We ran r²SCAN on NaBaIr (R-3m) and found that its energy above hull is 24 meV/atom, its cohesive energy is 3.60 eV/atom, its states at Fermi level is 0.65 per eV per atom, its unenhanced Sommerfeld coefficient is 4.56 mJ/(mol K²), its density is 4.90 g/cm³ and its formation energy with spin-orbit coupling is -0.189 eV/atom.